Calculated properties

| Compound | Space group | Functional | Result |
|---|---|---|---|
| In2Ga3P4As | Imm2 | PET-OMAD-S (machine-learned potential) | volume of the unit cell 451.8 Å³; number of formula units Z 2 |
| CuRuIrNi | F-43m | PET-OMat-S (machine-learned potential) | volume of the unit cell 209.1 Å³; number of atoms in the cell 16 |
| ZrNbO4 | R-3m | LAK | unit cell volume (hexagonal axes, Z = 3) 200.0 Å³ |
| Cs2NiTe2 | Cmmm | r2SCAN+rVV10 | volume of the unit cell (10 atoms) 351.6 Å³; volume per atom 35.16 Å³ |
| Ga$_3$NPSb | Imm2 | LDA | unit cell volume (12 atoms) 225.4 Å³ |
| W$_3$NbO$_8$ | P2/m | PET-OMAD-S (machine-learned potential) | unit cell volume (12 atoms) 133.7 Å³; volume per atom 11.15 Å³ |
| MgO$_3$ | Aea2 | MACE-MPA-0+D3(BJ) (machine-learned potential) | volume of the unit cell (Z = 4) 155.1 Å³; volume per atom 9.695 Å³ |
| beta-Sn | I4$_1$/amd | GGA-PBEsol | cell volume 107.3 Å³; number of atoms in the cell 4; volume per atom 26.82 Å³ |
| Sc$_2$BiGaO | P4/mmm | r²SCAN | unit-cell volume 97.68 Å³; number of atoms in the cell 5 |
| ZrSiTe | P4/nmm | GGA-PBE | unit cell volume 139.9 Å³; number of formula units Z 2 |
| La$_5$Zn$_3$P$_3$O$_5$Br$_2$ | P4/nmm | r²SCAN | unit-cell volume (Z = 2) 707.0 Å³; volume per atom 19.64 Å³ |
| In$_4$PN$_3$ | P6$_3$mc | MACE-MPA-0+D3(BJ) (machine-learned potential) | unit cell volume (16 atoms) 282.2 Å³ |
| In$_2$GaSb$_3$ | Imm2 | PET-OMat-S (machine-learned potential) | unit cell volume (12 atoms) 411.1 Å³ |
| orthorhombic BaBr2 | Pnma | SevenNet-0+D3(BJ) (machine-learned potential) | volume of the conventional unit cell (Z = 4) 409.0 Å³; volume per atom 34.08 Å³ |
| KIn$_4$Cl$_5$ | Immm | r2SCAN+rVV10 | unit cell volume 625.4 Å³; number of formula units Z 2 |
| K$_2$SrHfTe$_4$ | P2/m | r2SCAN+rVV10 | volume of the conventional unit cell 282.1 Å³; number of atoms in the cell 8 |